First-principles data

At the r²SCAN+rVV10 level, melt-quenched amorphous La2O3–PbO (33.3 mol% La2O3, 66.7 mol% PbO) (remark: a learned potential made the glass; the cells have voids) shows a Cahill-Pohl minimum thermal conductivity at 300 K of 0.44 W/(m K), a Cahill-Pohl minimum thermal conductivity at high temperature of 0.45 W/(m K), a longitudinal speed of sound of 2.93 km/s and a transverse speed of sound of 1.54 km/s.
According to r²SCAN, cubic AlP has a volume of 20.6 Å³/atom.